- cubic columbium carbide: SCAN (remark: the same as its TO mode, since it is a metal in this method) LO phonon at Γ 520 cm⁻¹